Calculations on hexagonal diamond silicon in P6₃/mmc, hexagonal with LDA yield a cell volume of 78.67 Å³, a number of atoms in the cell of 4 and a volume per atom of 19.67 Å³.
Calculations on Ti4ZnInC2 in P-6m2 with PET-OMAD-S (machine-learned potential) yield a cell volume of 111.9 Å³, a number of atoms in the cell of 8 and a volume per atom of 13.99 Å³.
With PET-MAD-S 1.6 (machine-learned potential), we obtain for W₂CsN₆ in Fd3̄m, cubic a cell volume of 1274 Å³ and a number of formula units Z of 8.
With HSE06, we obtain for Fe₂Y₂CSi₂ in C2/m, monoclinic a cell volume of 210.6 Å³ and a number of formula units Z of 2.
Calculations on InAgMgSe₃ in Cm, monoclinic with HSE06 yield a cell volume of 332.0 Å³ and a number of atoms in the cell of 12.
Calculations on tetragonal potassium azide in I4/mcm, tetragonal with r2SCAN+D3 yield a cell volume of 254.6 Å³, a number of formula units Z of 4 and a volume per atom of 15.91 Å³.
With r2SCAN, we obtain for PdPt₂B in Cmcm, orthorhombic a cell volume (Z = 4) of 213.9 Å³ and a volume per atom of 13.37 Å³.
With r2SCAN+rVV10, we obtain for CdBi₂Se₄ in C2/m, monoclinic a cell volume of 768.6 Å³ and a number of atoms in the cell of 28.
Calculations on CdCuAgSiSe₄ in I4̄, tetragonal with optB88-vdW yield a cell volume of 402.1 Å³ and a number of formula units Z of 2.
With PBEsol, we obtain for Al₂In₂PSb₂As in Cmm2, orthorhombic a cell volume (16 atoms) of 443.6 Å³.
Calculations on InMg₂Rb₂Cl₇ in I4/mmm, tetragonal with r2SCAN+rVV10 yield a cell volume of 634.1 Å³ and a number of formula units Z of 2.
Calculations on TaScCN in R3m, rhombohedral with r2SCAN yield a cell volume (hexagonal axes) of 135.1 Å³ and a number of formula units Z of 3.
With HSEsol, we obtain for manganese tetraboride (MnB₄) in P2₁/c, monoclinic a cell volume of 140.0 Å³, a number of formula units Z of 4 and a volume per atom of 7.000 Å³.
Calculations on RbAcSn2O6 in P4/mmm with r2SCANh yield a cell volume of 137.4 Å³ and a number of formula units Z of 1.
Calculations on Ag₂RbPS₄ in I4̄2m, tetragonal with r2SCAN+D3(BJ) yield a cell volume (16 atoms) of 362.8 Å³.
With PET-OMat-S (machine-learned potential), we obtain for VCa₃O₄ in Cmmm, orthorhombic (remark: not the ground state) a cell volume (Z = 2) of 210.5 Å³.
Calculations on Tl₂Ti₄NO₂₄P₅ in C2, monoclinic with HSE06 yield a cell volume of 920.2 Å³, a number of formula units Z of 2 and a volume per atom of 12.78 Å³.
With r2SCAN, we obtain for Os₂TaSc in Fm3̄m, cubic a cell volume (16 atoms) of 256.8 Å³.
Calculations on H-phase AlTi₂N with LAK yield a cell volume (8 atoms) of 106.3 Å³.
Calculations on titanium aluminum carbide 312 MAX phase with r2SCAN+D3 yield a cell volume (12 atoms) of 149.6 Å³.
Calculations on LiMg in R3̄m, rhombohedral with PBEsol yield a cell volume (hexagonal axes) of 119.0 Å³ and a number of formula units Z of 3.
Calculations on MoVS4 in P-6m2 with rev-vdW-DF2 yield a cell volume of 104.6 Å³ and a number of atoms in the cell of 6.
Calculations on CuSrOS in Pmmm, orthorhombic with MACE-MPA-0 (machine-learned potential) yield a cell volume (Z = 1) of 74.01 Å³.
Calculations on AlNi₂Si₂Ge in P2₁, monoclinic with r2SCAN yield a cell volume (12 atoms) of 160.2 Å³.
Calculations on PtRuMoTa in Pmmm, orthorhombic with HISS yield a cell volume (Z = 1) of 60.27 Å³.
Calculations on IrNiCa₂N₂ in P4₂/mnm, tetragonal with r2SCAN yield a cell volume (12 atoms) of 187.1 Å³.
Calculations on molybdenum(III) oxide (Mo₂O₃) in P4/mbm, tetragonal with r2SCAN yield a cell volume of 267.6 Å³ and a number of formula units Z of 4.
With HSE06, we obtain for SnPt₅Sb in P4/mmm, tetragonal a cell volume of 121.9 Å³, a number of formula units Z of 1 and a volume per atom of 17.42 Å³.
With r2SCAN+rVV10, we obtain for CuSiAsS in R3m, rhombohedral a cell volume (hexagonal axes) of 225.8 Å³, a number of atoms in the cell of 12 and a volume per atom of 18.82 Å³.
With LDA, we obtain for In4Ga3BSb8 in P3m1 a cell volume of 470.2 Å³ and a number of atoms in the cell of 16.
Calculations on δ′-niobium nitride in P6₃/mmc, hexagonal with r2SCAN yield a cell volume (4 atoms) of 42.62 Å³.
With r2SCANh, we obtain for YGa7Al24N32 in Cm a cell volume of 1376 Å³ and a number of atoms in the cell of 128.